formula & symmetry & case & experiment & functional & remark & net magnetic moment [μB/atom] \\
\hline
orthorhombic perovskite FeSmO$_{3}$ & - & - & saturation moment per atom 0.0082 μB (orthoferrite, in a saturating field, weak ferromagnetic moment of canted antiferromagnet) & rVV10 & in its own antiferromagnetic order; 4f moments left out & 0.00 \\
Ag$_{6}$BaF$_{12}$ & #166 & - & - & r2SCAN & - & 0.00 \\
TlMg$_{3}$Li$_{6}$ & #11 & - & - & r2SCAN & - & 0.00 \\
ScY$_{3}$P$_{4}$ & #160 & - & - & r2SCAN & - & 0.00 \\
Pd$_{4}$RhV$_{5}$ & #123 & - & - & r2SCAN & - & 0.00 \\
SrLa2PuAs4 & P2/m & - & - & r2SCAN+rVV10 & - & 0.00 \\
LaPr4Ga & P-3m1 & - & - & PBEsol & 4f moments left out & 0.00 \\
VAuLi$_{2}$O$_{2}$ & #164 & - & - & r2SCAN & - & 0.00 \\
CrCa$_{3}$N$_{3}$ & #63 & (001) surface, slab thickness = 12.5 Å & - & PBEsol & doubtful & 0.12 \\
Mo$_{3}$HfAlO$_{8}$ & #186 & - & - & r2SCAN+U & - & 0.00 \\
PaCsO$_{3}$ & #221 & - & - & HSE06 & - & 0.00 \\
InLa$_{3}$O$_{6}$ & #148 & - & - & r2SCAN & - & 0.00 \\